compound  symmetry  functional  unit cell volume (Z = 2) [Å³]  volume per atom [Å³]
PoSe$_{3}$  Im$\bar{3}$m, #229  MS0  203.4  25.42